## Tl2Au2Rb (space group C2/m, monoclinic)
r²SCAN results
E_hull: 0.0 meV/atom
cohesion energy: 2.57 eV atom⁻¹
DOS at E_F: 0.40 per eV per atom
band-structure Sommerfeld coefficient γ_band: 4.65 mJ/(mol K²)
density: 9.89 g cm⁻³
DFT+SOC formation energy: -0.206 eV atom⁻¹

## Pd2MgBa2 (space group C2/m, monoclinic)
r²SCAN results
E_hull: 32 meV/atom
cohesion energy: 3.32 eV atom⁻¹
DOS at E_F: 0.49 per eV per atom
band-structure Sommerfeld coefficient γ_band: 5.70 mJ/(mol K²)
density: 5.82 g cm⁻³

## La3CuGe3 (space group Imm2)
r²SCAN results
E_hull: 48 meV/atom
cohesion energy: 4.73 eV atom⁻¹
DOS at E_F: 0.46 per eV per atom
band-structure Sommerfeld coefficient γ_band: 7.63 mJ/(mol K²)
density: 6.61 g cm⁻³

## MoHfB4 (space group P6/mmm, hexagonal)
GGA-PBEsol results
lowest optical phonon frequency at Γ (imaginary shown as negative): 151.2 cm-1
mean coefficient of linear thermal expansion at T = 300 K: 6.182 ×10⁻⁶ K⁻¹
linear thermal expansivity normal to the c-axis at 300 K: 3.857 ×10⁻⁶ K⁻¹
linear thermal expansion coefficient parallel to the c axis at 300 K: 10.83 ×10⁻⁶ K⁻¹
Grüneisen parameter at 300 K: 1.785
C_p(300 K): 101.04 J/(mol K)

## SnPtGd (space group P-62m, hexagonal)
r²SCAN results
E_hull: 0.0 meV/atom
cohesion energy: 5.46 eV atom⁻¹
DOS at E_F: 0.29 per eV per atom
band-structure Sommerfeld coefficient γ_band: 2.01 mJ/(mol K²)
density: 11.84 g cm⁻³
DFT+SOC formation energy: -1.122 eV atom⁻¹

## Zn2Cd2NaP3 (space group R-3m, rhombohedral)
r²SCAN results
phonon contribution to the entropy (T = 50 K): 40.0 J/(mol K)
phonon contribution to the entropy (T = 100 K): 107.2 J/(mol K)
phonon contribution to the entropy (T = 200 K): 212.0 J/(mol K)
phonon contribution to the entropy (T = 298 K): 284.0 J/(mol K)
phonon contribution to the entropy (T = 600 K): 418.4 J/(mol K)
phonon contribution to the entropy (T = 1000 K): 519.2 J/(mol K)

## Rh3RuV4 (space group Pmc21, orthorhombic)
r²SCAN results
E_hull: 1 meV/atom
cohesion energy: 5.58 eV atom⁻¹
DOS at E_F: 0.57 per eV per atom
band-structure Sommerfeld coefficient γ_band: 10.80 mJ/(mol K²)
density: 9.43 g cm⁻³

## Ba5Pt2AlO11 (space group Pnma)
r²SCAN results
E_hull: 0.0 meV/atom
cohesion energy: 5.28 eV atom⁻¹
DOS at E_F: 0.35 per eV per atom
band-structure Sommerfeld coefficient γ_band: 15.8 mJ/(mol K²)
density: 7.00 g cm⁻³
DFT+SOC formation energy: -2.332 eV atom⁻¹

## In3Ag3Mg (space group R-3, rhombohedral)
r²SCAN results
E_hull: 26 meV/atom
cohesion energy: 2.59 eV atom⁻¹
DOS at E_F: 0.24 per eV per atom
band-structure Sommerfeld coefficient γ_band: 3.99 mJ/(mol K²)
density: 7.40 g cm⁻³

## CrTi7S24 (space group Cm)
a learned potential, harmonic, at constant volume, without any electrons' part, on a structure that the potential relaxed and DFT didn't results
harmonic heat capacity at 298 K by a learned potential: 688 J/(mol K)

## Y2RhPt3Ge4 (space group P-4m2)
r²SCAN results
E_hull: 17 meV/atom
cohesion energy: 5.58 eV atom⁻¹
DOS at E_F: 0.49 per eV per atom
band-structure Sommerfeld coefficient γ_band: 11.5 mJ/(mol K²)
density: 10.62 g cm⁻³
DFT+SOC formation energy: -0.943 eV atom⁻¹

## ScSb3Te6 (space group R-3m)
r2SCAN+rVV10 results
equilibrium volume at 300 K: 32.81 Å³/atom
ρ(300 K): 5.95 g cm⁻³
static bulk modulus: 28 GPa
B(0 K): 27 GPa
B(300 K): 24 GPa
isobaric heat capacity at 300 K: 247 J/(mol K)

## Er2MgGe2 (space group P4/mbm)
r²SCAN results
E_hull: 0.0 meV/atom
DOS at E_F: 0.25 per eV per atom
band-structure Sommerfeld coefficient γ_band: 2.90 mJ/(mol K²)
density: 7.76 g cm⁻³

## TiCu2Zn3 (space group P63/mmc)
r²SCAN results
E_hull: 65 meV/atom
cohesion energy: 2.94 eV atom⁻¹
DOS at E_F: 0.42 per eV per atom
band-structure Sommerfeld coefficient γ_band: 5.88 mJ/(mol K²)
density: 7.53 g cm⁻³

## VZrTe4 (space group C2/m, monoclinic)
r2SCAN+rVV10 results
E_hull: 80 meV/atom
cohesion energy: 4.21 eV atom⁻¹
DOS at E_F: 0.41 per eV per atom
band-structure Sommerfeld coefficient γ_band: 5.76 mJ/(mol K²)
density: 6.35 g cm⁻³
DFT+SOC formation energy: -0.723 eV atom⁻¹

## RhPd2Sb (space group P4/mmm, tetragonal)
r²SCAN results
E_hull: 75 meV/atom
cohesion energy: 4.36 eV atom⁻¹
DOS at E_F: 0.31 per eV per atom
band-structure Sommerfeld coefficient γ_band: 2.96 mJ/(mol K²)
density: 11.49 g cm⁻³
DFT+SOC formation energy: -0.306 eV atom⁻¹

## Au2Pt3Sr (space group P6/mmm, hexagonal)
r²SCAN results
E_hull: 4 meV/atom
cohesion energy: 4.84 eV atom⁻¹
DOS at E_F: 0.51 per eV per atom
band-structure Sommerfeld coefficient γ_band: 7.26 mJ/(mol K²)
density: 15.06 g cm⁻³
DFT+SOC formation energy: -0.550 eV atom⁻¹

## LaBi2O4Te (space group P4/mmm)
r²SCAN results
E_hull: 37 meV/atom
cohesion energy: 4.64 eV atom⁻¹
DOS at E_F: 0.14 per eV per atom
band-structure Sommerfeld coefficient γ_band: 2.56 mJ/(mol K²)
density: 7.74 g cm⁻³
DFT+SOC formation energy: -1.768 eV atom⁻¹

## SnCa3 (space group P63/m, hexagonal)
r²SCAN results
E_hull: 48 meV/atom
cohesion energy: 2.90 eV atom⁻¹
DOS at E_F: 0.30 per eV per atom
band-structure Sommerfeld coefficient γ_band: 2.80 mJ/(mol K²)
density: 3.13 g cm⁻³
DFT+SOC formation energy: -0.527 eV atom⁻¹

## SnMnO4 (space group Cmmm, orthorhombic)
r2SCAN+U results
C_V at 50 K: 9.6 J/(mol K)
C_V at 100 K: 35.4 J/(mol K)
C_V at 200 K: 81.0 J/(mol K)
C_V at 298 K: 107.4 J/(mol K)
C_V at 600 K: 136.2 J/(mol K)
C_V at 1000 K: 144.6 J/(mol K)

## CoNbAs2 (space group Pnma, orthorhombic)
r²SCAN results
cohesion energy: 4.69 eV atom⁻¹
DOS at E_F: 0.50 per eV per atom
band-structure Sommerfeld coefficient γ_band: 4.72 mJ/(mol K²)
density: 8.20 g cm⁻³

## CrSi2 (space group P4/mmm)
PBEsol+DMFT results
remark: not the ground state
electronic heat capacity coefficient: 20.715 mJ/(mol K²)

## HfMg6S8 (space group Fm-3m, cubic)
r²SCAN results
phonon contribution to the entropy (T = 50 K): 22 J/(mol K)
phonon contribution to the entropy (T = 100 K): 100 J/(mol K)
phonon contribution to the entropy (T = 200 K): 270 J/(mol K)
phonon contribution to the entropy (T = 298 K): 398 J/(mol K)
phonon contribution to the entropy (T = 600 K): 645 J/(mol K)
phonon contribution to the entropy (T = 1000 K): 834 J/(mol K)

## Ag6Sr12Ba (space group Im-3, cubic)
r²SCAN results
E_hull: 39 meV/atom
cohesion energy: 2.30 eV atom⁻¹
DOS at E_F: 0.70 per eV per atom
band-structure Sommerfeld coefficient γ_band: 31.5 mJ/(mol K²)
density: 3.82 g cm⁻³